Simulation summary

compound; space group; case; theory; remark; complex binding energy (isolated defects minus complex) for (Sr_Hf–Ta_Hf)⁻⁴ from Sr_Hf⁻² + Ta_Hf⁻² [eV]
polar orthorhombic HfO2; Pca2_1, no. 29; Sr_Hf-Ta_Hf pair; hybrid DFT (HSE06); some electrons of Sr_Hf–Ta_Hf(-4) may be the host's own; -0.10